formula, symmetry, system, method, "near-Fermi-level density of states (DOS, window half-width ≈ 0.2 eV) [states/eV per atom]", avg. Fermi velocity v_F [10⁵ m/s], degree of spin polarisation around E_F [%], largest local magnetic moment (spin contribution) [Bohr magnetons]
monoclinic RuCo₂Ni, Cm, +1.5% shear strain between [100] and [010], rSCAN, 1.045, 2.815, -35.08, 1.918